First-principles data

[SevenNet-l3i5 (machine-learned potential)] Si6Ge5C (#1) (remark: doubtful: the cell and its end members may not have kept one structure): SiGe–SiC mixing energy (Cmc21 endmembers as reference) = 16.11 meV per atom